Formula & Space group & Functional & Result \\
\hline
Ba2SrMg3O6 & C2 & LAK & cell volume (Z = 2) 399.7 Å³ \\
trigonal CaLa2Sc & P-3m1, no. 164 & optB88-vdW & volume of the conventional unit cell (Z = 1) 140.8 Å³ \\
monoclinic YScN2 & C2/m, no. 12 & SevenNet-0 (machine-learned potential) & unit cell volume (Z = 4) 211.4 Å³; volume per atom 13.21 Å³ \\
Ni3As2O8 & P-1 & PBEsol & unit cell volume (Z = 1) 150.4 Å³ \\